Computed values

Within PET-OMat-S (machine-learned potential), InAl3SbAs3 (space group P3m1) (-3% biaxial strain in the (10-10) plane) is found to have an energy relative to the unstrained cell of 17.41 meV/atom and a mean in-plane stress, positive in tension of -3.533 GPa.